| Formula | Symmetry | System | Functional | Band gap by G0W0 from r2SCAN with spin-orbit coupling [eV] | Splitting of the conduction edge between the spins by G0W0 from r2SCAN with spin-orbit coupling [eV] | Margin from the conduction edge up to the lowest empty d level by G0W0 from r2SCAN with spin-orbit coupling [eV] |
|---|---|---|---|---|---|---|
| alpha-manganese sulfate | - | start: r²SCAN | spin-polarised G0W0@r2SCAN (with PBE+U's spin-orbit coupling added) | 7.08 | 0.00 | 0.47 |
| CdNi2O3 | P-3m1, no. 164 | start: r²SCAN | spin-polarised G0W0@r2SCAN (with PBEsol+U's spin-orbit coupling added) | 1.39 | 0.00 | 2.04 |